DFT results

Within HSE06, C on N's site next to Zn on Al's site in wurtzite AlN (space group P63mc) (remark: C_N–Zn_Al(+3) has rearranged away from the named sites) is found to have a net spin moment at charge +3 of 1 μB.